DFT results

With optB88-vdW, we obtain for a (0001) slab of Mo₃Ta₄ (R3̄m) (19.6 Å film) (remark: doubtful: it includes the strain energy of another functional's geometry) a specific surface energy of 2.93 J m-2.

Calculations on PtIrSi (F4̄3m) with r2SCAN meta-GGA yield an elastic tensor component C11 of 493 GPa, an elastic tensor component C12 of 143 GPa and an elastic tensor component C44 of 68.2 GPa.

Calculations on PuCdCl₆ (C2/m) with r2SCAN+rVV10 yield a magnetization of 0.21 T.

With r2SCAN meta-GGA, we obtain for Na₂BSO₄F₃ (P1̄) an electron Fröhlich coupling constant of 3.79, a conduction-band polaron binding energy of 205 meV, a polaron mass for electrons of 1.4 mₑ, a Fröhlich electron-phonon coupling parameter for holes of 29.5 and an effective LO phonon energy ħω_LO of 51 meV.

Calculations on CuNiRhSc (F4̄3m) with HSE06 hybrid DFT yield an electronic density of states near the Fermi level (within about 0.2 eV) of 0.264 states/eV per atom, a ⟨v_F⟩ of 7.085 10⁵ m/s, a Voigt–Reuss–Hill shear modulus of 47.55 GPa, an E_VRH of 128.9 GPa, a c11 of 179.6 GPa and a c12 of 133.9 GPa.

Calculations on IrGe₄ (P3₁21) (at 300 K) with r2SCAN meta-GGA yield a median phonon mean free path for heat conduction of 80 nm, a median group velocity of heat-carrying phonons of 2.5 km/s and a median lifetime of heat-carrying phonons of 24 ps.

With HSE06 hybrid DFT, we obtain for Pt₃ZrLa₂Ge₄ (P4̄m2) a computed band-gap energy of 0.00 eV.

Calculations on amorphous Al₂O₃ with a CuFe metal gate with r2SCAN with HSE06 band edges (remark: a learned potential made the glass; doubtful) yield an E_F − E_v at the interface of 4.321 eV.